| crystal | space group | method | Re(ε) at 633 nm | imaginary part of the dielectric function at 633 nm |
|---|---|---|---|---|
| SmZn₂ | Imma | r2SCAN | -6.0 | 17 |
| Ti₂IrAl | F4̄3m | r2SCAN | 24 | 31 |
| Mg₃Ag₄Al₂ | C2/m | r2SCAN | -10 | 28 |
| PtAg2Au5 | Pbam | r2SCAN | -9.7 | 12 |
| Ni₅Ir₃ | P4/mmm | r2SCAN | -20 | 29 |
| CaRhZnGa2 | I-4m2 | r2SCAN | -6.7 | 10 |
| La₆O₅N | C2/m | r2SCAN | -5.1 | 2.0 |
| La2Au4Ge3Sb | P-4m2 | r2SCAN | -0.28 | 22 |
| Pt₂CuZn₈ | Immm | r2SCAN | -13 | 16 |
| Ba3Pd2O7 | I4/mmm | r2SCAN | 1.4 | 4.7 |
| Y5Cu2Au3Al15 | I4mm | r2SCAN | -0.89 | 27 |
| Sc₆Ga₂ON | Fm3̄m | r2SCAN | -2.2 | 23 |
| Co₂HfAl | Fm3̄m | r2SCAN | 9.1 | 18 |
| LuRhAl | Pnma | r2SCAN | -2.2 | 16 |
| BaZn4Sn3 | P4/mmm | r2SCAN | -0.27 | 20 |
| LaPd₂CuGa₂ | Cmmm | r2SCAN | -5.1 | 13 |
| La4Ir2Se | R-3m | r2SCAN+rVV10 | 0.25 | 5.9 |
| Hf₂PdH₂ | I4/mmm | r2SCAN | -2.8 | 9.8 |
| NbSi | Cmcm | r2SCAN | 5.6 | 20 |
| Sr₄NiRh₂C₅ | C2/m | r2SCAN | 4.3 | 6.4 |
| full-Heusler Ru₂CrAl | Fm3̄m | r2SCAN | 15 | 44 |
| YNi₄Ga | Cmmm | r2SCAN | -7.1 | 20 |
| BaPd₃Au₉ | C2/m | r2SCAN | -3.7 | 15 |
| PdPtGe₂ | P2₁/m | r2SCAN | 5.0 | 21 |
| Sr₃Ni₄Sn₄ | Immm | r2SCAN | -2.2 | 11 |
| Zr₃Bi₂Te | Cmcm | r2SCAN | 6.1 | 22 |
| NbIr₃Ga₂ | P4/mmm | r2SCAN | 8.1 | 25 |
| LiWPt6 | P4/mmm | r2SCAN | 6.1 | 39 |
| VCoNiGa | I4̄m2 | r2SCAN | 24 | 31 |
| Ba₃Ag₄Sn₂ | C2/m | r2SCAN | -7.6 | 12 |
| La₅GaTe₄ | I4/m | r2SCAN+rVV10 | 2.2 | 7.4 |
| MoPd₃ | I4/mmm | r2SCAN | 10 | 39 |